{"formula": "TaRhP", "sg": "Pnma", "xc": "r²SCAN", "ρ_calc [g cm⁻³]": 12.39, "decomposition energy (negative if stable) [meV atom⁻¹]": 32, "E_coh [eV atom⁻¹]": 6.45, "total density of states (TDOS) at EF [per eV per atom]": 0.56}
{"formula": "Zn2Mn(PO4)2", "sg": "P21/c", "xc": "r2SCAN+U", "elastic tensor component C44 [GPa]": 45.6, "elastic tensor component C55 [GPa]": 27.1, "elastic tensor component C66 [GPa]": 28.5, "elastic tensor component C15 [GPa]": -4.7, "elastic tensor component C25 [GPa]": -6.4, "elastic tensor component C35 [GPa]": -10.6}
{"formula": "BaSn2Te3", "sg": "P-3m1", "xc": "r2SCAN+rVV10", "rms displacement of Ba along c at 298 K [Å]": 0.121, "rms vibrational amplitude of barium in a direction perpendicular to c at 298 K [Å]": 0.106, "rms displacement of Sn along c at 298 K [Å]": 0.138, "rms vibrational amplitude of tin in a direction perpendicular to c at 298 K [Å]": 0.150, "rms displacement of Te along c at 298 K [Å]": 0.105, "rms vibrational amplitude of tellurium in a direction perpendicular to c at 298 K [Å]": 0.109}
{"formula": "Y2MgGeO6", "sg": "R-3", "xc": "HSE06", "computed lowest direct bandgap [eV]": 6.76, "bandgap calculated with spin–orbit coupling (SOC) [eV]": 6.76}